Formula	Space group	Case	Method	Result
Ba4Sr4Mg	I4/m, #87	-	r2SCAN	field gradient's asymmetry (Ba) 0.38; field gradient's asymmetry (Sr) 0.33
Cr2CoPt9	P4/mmm, #123	-	r2SCAN	field gradient's asymmetry (Co) 0.00
ScRhIr2B	P4/mmm, #123	-	r2SCAN	field gradient's asymmetry (B) 0.00
Ta2Pt9Al	P4/mmm, #123	-	r2SCAN	field gradient's asymmetry (Ta) 0.00; field gradient Vzz (Al) 0.31 ×10²¹ V/m²; field gradient's asymmetry (Al) 0.00
Cs4LiCa3Br12	Im-3m, #229	-	r2SCAN+rVV10	field gradient's asymmetry (Ca) 0.00; quadrupole coupling size (Ca) 0.041 MHz; highest NQR line (Ca) 0.009 MHz
Pb2MnWO6	Fm-3m	-	r2SCAN+U	field gradient's asymmetry (W) 0.00; field gradient Vzz (O) 0.29 ×10²¹ V/m²; field gradient's asymmetry (O) 0.01; quadrupole coupling size (O) 0.178 MHz; highest NQR line (O) 0.053 MHz
Ba2CaRhO6	Fm-3m	-	r2SCAN	field gradient's asymmetry (Rh) 0.00; field gradient Vzz (O) 6.76 ×10²¹ V/m²; field gradient's asymmetry (O) 0.00; quadrupole coupling size (O) 4.18 MHz; highest NQR line (O) 1.25 MHz
BaIn2O4	Fd-3m, #227	-	r2SCAN	field gradient's asymmetry (O) 0.00; quadrupole coupling size (O) 4.21 MHz; highest NQR line (O) 1.26 MHz
Mn2PdTe4	Fd-3m, #227	-	r2SCAN+rVV10	field gradient's asymmetry (Te) 0.00
Fe2Pt9Au	P4/mmm, #123	-	r2SCAN	field gradient's asymmetry (Fe) 0.00
CsRuBr6	F-43m, #216	-	r2SCAN+rVV10	field gradient's asymmetry (Br) 0.10; quadrupole coupling size (Br) 310 MHz; highest NQR line (Br) 155 MHz
MoPt6Zn	P4/mmm, #123	-	r2SCAN	field gradient's asymmetry (Mo) 0.00; field gradient Vzz (Zn) 0.95 ×10²¹ V/m²; field gradient's asymmetry (Zn) 0.00
BaAgAuSb2	I-4m2	-	r2SCAN+rVV10	field gradient's asymmetry (Ba) 0.00; quadrupole coupling size (Ba) 2.32 MHz; highest NQR line (Ba) 1.16 MHz; field gradient Vzz (Ag) -1.95 ×10²¹ V/m²; field gradient's asymmetry (Ag) 0.00
CaCu3Ga2Nb2O12	Pn-3, #201	-	r2SCAN+U	field gradient's asymmetry (Ga) 0.00; quadrupole coupling size (Ga) 2.04 MHz; highest NQR line (Ga) 1.02 MHz; field gradient Vzz (Nb) -1.71 ×10²¹ V/m²; field gradient's asymmetry (Nb) 0.00; quadrupole coupling size (Nb) 13.2 MHz
Fr2NaYbAt6	Fm-3m, #225	-	r2SCAN+rVV10	field gradient's asymmetry (At) 0.00
Ca3Ir7B2	R-3m, #166	-	r2SCAN	field gradient's asymmetry (B) 0.00; quadrupole coupling size (B) 0.644 MHz; highest NQR line (B) 0.322 MHz
MgNbRu2	P4/mmm, #123	-	r2SCAN	field gradient's asymmetry (Ru) 0.01; quadrupole coupling size (Ru) 62.9 MHz; highest NQR line (Ru) 18.9 MHz
AgPd2AuF8	P-1, #2	-	r2SCAN+rVV10	field gradient's asymmetry (Ag) 0.12
Ca3Pt6SiB2	R-3m	-	r2SCAN	field gradient's asymmetry (B) 0.00
SrAu3Sc4O12	Im-3	-	r2SCAN	field gradient's asymmetry (O) 0.03; quadrupole coupling size (O) 7.17 MHz; highest NQR line (O) 2.15 MHz
RuIr2Ga4	I4/mmm	-	r2SCAN	field gradient's asymmetry (Ru) 0.00; field gradient Vzz (Ga) 9.43 ×10²¹ V/m²; field gradient's asymmetry (Ga) 0.10
CaPt2B2C	I4/mmm, #139	-	r2SCAN	field gradient's asymmetry (C) 0.00
Eu2Mn5Al12	R-3m	151Eu Mössbauer spectrum	r2SCAN	field gradient's asymmetry (Eu) 0.00
ScHfNb	P4/nmm	-	r2SCAN	field gradient's asymmetry (Nb) 0.00; quadrupole coupling size (Nb) 37.2 MHz; highest NQR line (Nb) 6.19 MHz